First-principles data

Task: estimate the r2SCAN+rVV10 result for a tetragonal RuO2 (110)/tetragonal CdZnTe2 (001) [zincblende (100)] stack.
Answer: shortest nearest-neighbor distance across the interface 1.90 Å and interfacial dipole shift 1.47 eV

Q: What does r2SCAN+rVV10 give for a cubic YSe (100)/tetragonal CuPN2 (101) stack?
A: The shortest nearest-neighbor distance across the interface is 2.24 Å and the interfacial dipole shift is -1.67 eV.

Q: What does r2SCAN+rVV10 give for a cubic Cu3NbSe4 (100)/cubic SrTiO3 (100) stack?
A: The shortest nearest-neighbor distance across the interface is 1.85 Å.

Q: What does r2SCAN+rVV10 give for a cubic MgAg (110)/tetragonal Si3Ge (112) [diamond structure (110)] stack?
A: The shortest nearest-neighbor distance across the interface is 2.59 Å and the interfacial dipole shift is -0.680 eV.

Q: What does r2SCAN+rVV10 give for a cubic HoAs (100)/orthorhombic YCuS2 (100) stack?
A: The shortest nearest-neighbor distance across the interface is 2.66 Å and the interfacial dipole shift is -0.692 eV.

Task: estimate the r2SCAN+rVV10 result for a cubic Ag (100)/tetragonal Rb2HgO2 (001) stack, lattice match 2.
Answer: shortest nearest-neighbor distance across the interface 3.40 Å and interfacial dipole shift 1.47 eV

Task: estimate the r2SCAN+rVV10 result for a tetragonal WSi2 (001)/cubic Lu2O3 (100) stack.
Answer: shortest nearest-neighbor distance across the interface 1.62 Å and interfacial dipole shift 0.38 eV

Q: What does r2SCAN+rVV10 give for a TaN (11-20) [P-62m]/tetragonal KGa3 (112) stack?
A: The shortest nearest-neighbor distance across the interface is 1.91 Å.

Task: estimate the r2SCAN+rVV10 result for a hexagonal Ru (0001)/rhombohedral RbLuS2 (0001) stack.
Answer: shortest nearest-neighbor distance across the interface 3.38 Å and interfacial dipole shift 3.60 eV

Task: estimate the r2SCAN+rVV10 result for a tetragonal Pt3Ge (112)/orthorhombic YFeO3 (001) stack.
Answer: shortest nearest-neighbor distance across the interface 1.86 Å and interfacial dipole shift 0.703 eV

Q: What does r2SCAN+rVV10 give for a cubic Ag (100)/tetragonal BiOF (001) stack?
A: The shortest nearest-neighbor distance across the interface is 2.42 Å and the interfacial dipole shift is 0.462 eV.

Q: What does r2SCAN+rVV10 give for Pm-3m ZrRu(110) on P63/m Si3N4(10-10)?
A: The shortest nearest-neighbor distance across the interface is 2.12 Å and the interfacial dipole shift is -0.89 eV.

Q: What does r2SCAN+rVV10 give for a cubic Al (100)/orthorhombic CaPtO3 (011) stack?
A: The shortest nearest-neighbor distance across the interface is 1.74 Å and the interfacial dipole shift is -1.31 eV.

Task: estimate the r2SCAN+rVV10 result for Pm-3m MgPd(100) on P21 HfZrO4(001) [ferroelectric hafnia (100)].
Answer: shortest nearest-neighbor distance across the interface 2.01 Å and interfacial dipole shift -0.81 eV

Task: estimate the r2SCAN+rVV10 result for a hexagonal AuSn (10-10)/hexagonal WS2 (0001) stack.
Answer: shortest nearest-neighbor distance across the interface 2.97 Å and interfacial dipole shift -0.149 eV

Task: estimate the r2SCAN+rVV10 result for R-3m PtCoO2(0001) on P63/mmc BN(0001).
Answer: shortest nearest-neighbor distance across the interface 2.08 Å and interfacial dipole shift 1.72 eV

Q: What does r2SCAN+rVV10 give for a cubic Pt (100)/tetragonal BaHfN2 (001) stack?
A: The shortest nearest-neighbor distance across the interface is 2.04 Å and the interfacial dipole shift is 4.65 eV.

Task: estimate the r2SCAN+rVV10 result for a SiO2 (101) [I-42d]/monoclinic SnNb2O6 (001) stack.
Answer: shortest nearest-neighbor distance across the interface 1.63 Å

Task: estimate the r2SCAN+rVV10 result for a cubic PrCd (110)/cubic SiC2N4 (110) stack, lattice match 2.
Answer: shortest nearest-neighbor distance across the interface 2.44 Å and interfacial dipole shift -0.528 eV

Q: What does r2SCAN+rVV10 give for a monoclinic NbAs2 (20-1)/tetragonal InGaP2 (100) [zincblende (110)] stack?
A: The shortest nearest-neighbor distance across the interface is 2.29 Å and the interfacial dipole shift is 0.53 eV.

Task: estimate the r2SCAN+rVV10 result for a tetragonal FePt (001)/orthorhombic FeAs2 (101) stack.
Answer: shortest nearest-neighbor distance across the interface 2.36 Å and interfacial dipole shift -0.286 eV

Task: estimate the r2SCAN+rVV10 result for a cubic TiIr3 (110)/orthorhombic LaRhO3 (100) stack.
Answer: shortest nearest-neighbor distance across the interface 1.81 Å and interfacial dipole shift -0.211 eV

Q: What does r2SCAN+rVV10 give for a tetragonal ZrH2 (101)/tetragonal BaCu2O2 (100) stack?
A: The shortest nearest-neighbor distance across the interface is 2.02 Å and the interfacial dipole shift is 1.77 eV.

Q: What does r2SCAN+rVV10 give for Cmcm Zr3AlN(010) on I41md NbAs(001)?
A: The shortest nearest-neighbor distance across the interface is 2.91 Å.

Q: What does r2SCAN+rVV10 give for a tetragonal TiAl3 (112)/monoclinic Ta2O5 (100) stack?
A: The shortest nearest-neighbor distance across the interface is 1.88 Å and the interfacial dipole shift is -0.26 eV.

Q: What does r2SCAN+rVV10 give for a cubic ZrIr3 (100)/monoclinic InGa3N4 (010) [wurtzite (11-20)] stack?
A: The shortest nearest-neighbor distance across the interface is 2.06 Å and the interfacial dipole shift is -0.16 eV.

Q: What does r2SCAN+rVV10 give for an orthorhombic Pd3S (001)/monoclinic ZrSe3 (001) stack?
A: The shortest nearest-neighbor distance across the interface is 2.43 Å.

Task: estimate the r2SCAN+rVV10 result for a tetragonal TaMoN (001)/rhombohedral Bi2Se3 (0001) stack.
Answer: shortest nearest-neighbor distance across the interface 2.90 Å and interfacial dipole shift -1.86 eV

Task: estimate the r2SCAN+rVV10 result for a tetragonal TiAl3 (001)/tetragonal ZnP2 (001) stack.
Answer: shortest nearest-neighbor distance across the interface 2.39 Å and interfacial dipole shift 0.26 eV

Task: estimate the r2SCAN+rVV10 result for Pm-3m FeCo(110) on I41md NbP(001).
Answer: shortest nearest-neighbor distance across the interface 2.39 Å

Q: What does r2SCAN+rVV10 give for a cubic BeS (110)/cubic ZnAl2S4 (100) stack, lattice match 3?
A: The shortest nearest-neighbor distance across the interface is 2.06 Å.

Task: estimate the r2SCAN+rVV10 result for Fm-3m Co2MnSn(111) on P63/mmc GaSe(0001).
Answer: shortest nearest-neighbor distance across the interface 2.37 Å and interfacial dipole shift 0.0491 eV